{"formula": "TiPd5Cu4", "sg": "P4/mmm", "xc": "DFT (r2SCAN)", "imaginary part of the interband dielectric function at 0.5 eV": 71, "imaginary part of the interband dielectric function at 0.75 eV": 54, "imaginary part of the interband dielectric function at 1 eV": 47, "imaginary part of the interband dielectric function at 1.25 eV": 40, "imaginary part of the interband dielectric function at 1.5 eV": 35, "imaginary part of the interband dielectric function at 2 eV": 23}
{"formula": "Y3Cu2Ag4", "sg": "C2/m", "xc": "DFT (r2SCAN)", "imaginary part of the interband dielectric function at 3 eV": 7.2, "imaginary part of the interband dielectric function at 5 eV": 4.3}
{"formula": "TiVCo", "sg": "Amm2", "xc": "DFT (r2SCAN)", "imaginary part of the interband dielectric function at 0.5 eV": 92, "imaginary part of the interband dielectric function at 0.75 eV": 65, "imaginary part of the interband dielectric function at 1 eV": 58, "imaginary part of the interband dielectric function at 1.25 eV": 50, "imaginary part of the interband dielectric function at 1.5 eV": 42, "imaginary part of the interband dielectric function at 2 eV": 31}
{"formula": "La2CoPd3Ge4", "sg": "P4mm", "xc": "DFT (r2SCAN)", "imaginary part of the interband dielectric function at 3 eV": 9.7, "imaginary part of the interband dielectric function at 5 eV": 7.8}
{"formula": "Ti2ZnGa", "sg": "Fm-3m", "xc": "DFT (r2SCAN)", "imaginary part of the interband dielectric function at 0.5 eV": 21, "imaginary part of the interband dielectric function at 0.75 eV": 21, "imaginary part of the interband dielectric function at 1 eV": 24, "imaginary part of the interband dielectric function at 1.25 eV": 27, "imaginary part of the interband dielectric function at 1.5 eV": 30, "imaginary part of the interband dielectric function at 2 eV": 20}
{"formula": "Pt2Te3", "sg": "R-3c", "xc": "r2SCAN+rVV10", "imaginary part of the interband dielectric function at 0.5 eV": 90, "imaginary part of the interband dielectric function at 0.75 eV": 51, "imaginary part of the interband dielectric function at 1 eV": 32, "imaginary part of the interband dielectric function at 1.25 eV": 21, "imaginary part of the interband dielectric function at 1.5 eV": 21, "imaginary part of the interband dielectric function at 2 eV": 16}
{"formula": "NbPd9In2", "sg": "P4/mmm", "xc": "DFT (r2SCAN)", "imaginary part of the interband dielectric function at 0.5 eV": 32, "imaginary part of the interband dielectric function at 0.75 eV": 38, "imaginary part of the interband dielectric function at 1 eV": 40, "imaginary part of the interband dielectric function at 1.25 eV": 49, "imaginary part of the interband dielectric function at 1.5 eV": 46, "imaginary part of the interband dielectric function at 2 eV": 38}
{"formula": "Au2ZrGa", "sg": "Fm-3m", "xc": "DFT (r2SCAN)", "imaginary part of the interband dielectric function at 3 eV": 10, "imaginary part of the interband dielectric function at 5 eV": 9.7}
{"formula": "Nb6PdAu", "sg": "Cmmm", "xc": "DFT (r2SCAN)", "imaginary part of the interband dielectric function at 0.5 eV": 91, "imaginary part of the interband dielectric function at 0.75 eV": 61, "imaginary part of the interband dielectric function at 1 eV": 58, "imaginary part of the interband dielectric function at 1.25 eV": 62, "imaginary part of the interband dielectric function at 1.5 eV": 58, "imaginary part of the interband dielectric function at 2 eV": 30}
{"formula": "Ca3ScHf2P6", "sg": "C2/m", "xc": "DFT (r2SCAN)", "imaginary part of the interband dielectric function at 3 eV": 5.3, "imaginary part of the interband dielectric function at 5 eV": 9.3}
{"formula": "PdPtCuIn", "sg": "F-43m", "xc": "DFT (r2SCAN)", "imaginary part of the interband dielectric function at 3 eV": 7.8, "imaginary part of the interband dielectric function at 5 eV": 6.4}
{"formula": "MoCrMn4", "sg": "F-43m", "xc": "DFT (r2SCAN)", "imaginary part of the interband dielectric function at 0.5 eV": 71, "imaginary part of the interband dielectric function at 0.75 eV": 52, "imaginary part of the interband dielectric function at 1 eV": 43, "imaginary part of the interband dielectric function at 1.25 eV": 38, "imaginary part of the interband dielectric function at 1.5 eV": 33, "imaginary part of the interband dielectric function at 2 eV": 28}
{"formula": "Hf2FeNi", "sg": "P4/mmm", "xc": "DFT (r2SCAN)", "imaginary part of the interband dielectric function at 3 eV": 14, "imaginary part of the interband dielectric function at 5 eV": 12}
{"formula": "Y2ScCu2", "sg": "P4/mbm", "xc": "DFT (r2SCAN)", "imaginary part of the interband dielectric function at 0.5 eV": 99, "imaginary part of the interband dielectric function at 0.75 eV": 59, "imaginary part of the interband dielectric function at 1 eV": 46, "imaginary part of the interband dielectric function at 1.25 eV": 28, "imaginary part of the interband dielectric function at 1.5 eV": 17, "imaginary part of the interband dielectric function at 2 eV": 9.5}
{"formula": "Zr3Rh2AuZn3", "sg": "P-62m", "xc": "DFT (r2SCAN)", "imaginary part of the interband dielectric function at 3 eV": 14, "imaginary part of the interband dielectric function at 5 eV": 9.5}
{"formula": "Pt3Zn", "sg": "I4/mmm", "xc": "DFT (r2SCAN)", "imaginary part of the interband dielectric function at 3 eV": 15, "imaginary part of the interband dielectric function at 5 eV": 4.9}